Calculated properties

- YScO3 (R-3): r²SCAN energy above hull 61 meV/atom, cohesive energy 7.14 eV/atom, density 4.63 g/cm³ [experiment: YScO3 (perovskite, Pnma): density = 4.931 g/cm³ (from unit-cell volume)]
- orthorhombic ScCmO3 (#62): r²SCAN energy above hull 0.0 meV/atom, cohesive energy 6.98 eV/atom, density 8.80 g/cm³, net moment 0.00 μB per formula unit, formation energy with spin-orbit coupling -3.695 eV/atom
- Rb2LiBiF6 (Fm-3m): r²SCAN energy above hull 39 meV/atom, cohesive energy 3.92 eV/atom, density 5.11 g/cm³, formation energy with spin-orbit coupling -2.798 eV/atom
- rhombohedral C2LiO6Tl (#148): r²SCAN energy above hull 0.0 meV/atom, cohesive energy 5.07 eV/atom, density 5.31 g/cm³, formation energy with spin-orbit coupling -1.461 eV/atom
- monoclinic CsKSe3Zr (#15): r2SCAN+rVV10 energy above hull 26 meV/atom, cohesive energy 4.22 eV/atom, density 4.02 g/cm³
- monoclinic F2MnNiO2 (#13): r2SCAN+U energy above hull 42 meV/atom, density 5.03 g/cm³
- monoclinic AgAsPbTe3 (#11): r2SCAN+rVV10 energy above hull 44 meV/atom, cohesive energy 2.95 eV/atom, density 7.46 g/cm³, formation energy with spin-orbit coupling -0.114 eV/atom
- tetragonal Ag2AlSbTe4 (#82): r2SCAN+rVV10 energy above hull 121 meV/atom, cohesive energy 2.99 eV/atom, density 5.44 g/cm³, formation energy with spin-orbit coupling -0.125 eV/atom
- Y2B6O10(OH)4·H2O (C2/c): r2SCAN+rVV10 energy above hull 0.0 meV/atom, cohesive energy 6.00 eV/atom, density 3.17 g/cm³
- CoNb2(P2O7)3 (P21/c): r2SCAN+U energy above hull 0.0 meV/atom, density 3.19 g/cm³
- monoclinic Cl8Pb2PuTl (#10): r2SCAN+U energy above hull 58 meV/atom, density 4.76 g/cm³
- BaNb2O6 (P4/m): r²SCAN energy above hull 28 meV/atom, cohesive energy 6.64 eV/atom, density 5.52 g/cm³ [experiment: BaNb2O6 (phase not stated): density = 5.44 g/cm³]